Calculations on monoclinic NaPS$_{2}$ [C2/c, no. 15] with N12 yield a cell volume V of 338.5 Å³ and a number of formula units Z of 4.
With r²SCAN, we obtain for orthorhombic Ca$_{3}$Ni [Pnma, no. 62] a cell volume V (16 atoms) of 517.1 Å³.